Simulation summary

Crystal	Space group	Method	Result
CrNa2SiO5	Pmmn	PBE+U	unit cell volume 216.9 Å³; number of atoms in the cell 18
Mg2SbBr4	R-3m	vdW-DF3-opt2	unit cell volume (hexagonal axes) 1182 Å³; number of formula units Z 6
Er2Ta3Mn2Co12	R-3m	PBE	unit cell volume (hexagonal axes) 798.6 Å³; number of atoms in the cell 57
Sn3SbO4F3	R3	r²SCAN	unit cell volume (hexagonal axes, Z = 3) 590.9 Å³
jeppeite (Ti6K2O13)	-	r²SCAN	unit cell volume (42 atoms) 535.5 Å³
Cu3AgGa2Al2Te8	C2	r²SCAN	unit cell volume (32 atoms) 900.6 Å³
InNa	C2/m	PBE	unit cell volume 443.2 Å³; number of formula units Z 8
RbPN2	I4/mcm	PET-OMat-S+D3(BJ) (machine-learned potential)	unit cell volume 325.2 Å³; number of atoms in the cell 16
GaInPSb	P222_1	PBE0-1/3	unit cell volume 214.1 Å³; number of atoms in the cell 8
UOI3	C2/m	r2SCAN+rVV10	unit cell volume (20 atoms) 682.8 Å³
W2Se3Te	R3m	r2SCAN+rVV10	unit cell volume (hexagonal axes) 393.7 Å³; number of formula units Z 3
Re2SbO6	C2/c	r²SCAN	unit cell volume 435.2 Å³; number of atoms in the cell 36; volume per atom 12.09 Å³
HfWTi2O8	Pm	vdW-DF-C09	unit cell volume (Z = 1) 133.8 Å³
Y2Rh3Al9	Cmcm	r²SCAN	unit cell volume (Z = 4) 926.8 Å³
CsCl-type CoSi	-	PET-OMat-S (machine-learned potential)	unit cell volume 21.60 Å³; number of atoms in the cell 2
SrBa3Ge2O8	P-3m1	r²SCAN	unit cell volume 237.2 Å³; number of formula units Z 1
C8H13F2N3O3S	P2_1	r2SCAN+rVV10	unit cell volume (60 atoms) 516.6 Å³
VMnSe4	P2/m	rVV10	unit cell volume 127.6 Å³; number of formula units Z 1; volume per atom 21.27 Å³
PdSe2	Pnnm	rMS-RPBEl	unit cell volume (6 atoms) 124.4 Å³
RbGaF4	P4/mbm	r2SCAN+rVV10	unit cell volume 172.9 Å³; number of formula units Z 2
Ru4CoAl5	P4/mmm	PBEsol	unit cell volume 128.4 Å³; number of formula units Z 1
In2Ni3Te2	C2/m	PBEsol	unit cell volume (14 atoms) 264.1 Å³
Cd4HgTe5	R3m	HSE06+D3	unit cell volume (hexagonal axes) 1005 Å³; number of formula units Z 3
Nb2Cd2O7	Fd-3m	HSEsol	unit cell volume 1090 Å³; number of formula units Z 8
InSc2Y2N5	R3m	PET-OMat-S (machine-learned potential)	unit cell volume (hexagonal axes, 30 atoms) 392.4 Å³
Al6PtCu	P4/mmm	PET-OMat-S (machine-learned potential)	unit cell volume (8 atoms) 120.5 Å³
Sn4PtPd	P4/mmm	WC	unit cell volume (Z = 1) 135.0 Å³
Bi4TaV3O16	P2	r2SCAN+U	unit cell volume 322.6 Å³; number of formula units Z 1; volume per atom 13.44 Å³
In2AgCdSr2	Cm	r²SCAN	unit cell volume 340.9 Å³; number of formula units Z 2
Al2Au2Sr	P4/nmm	r²SCAN	unit cell volume (Z = 2) 212.2 Å³
rhombohedral LaAlO3	R-3c	PBE	unit cell volume (hexagonal axes) 334.4 Å³; number of formula units Z 6
SnSi3	C2/m	r²SCAN	unit cell volume 372.4 Å³; number of formula units Z 4; volume per atom 23.28 Å³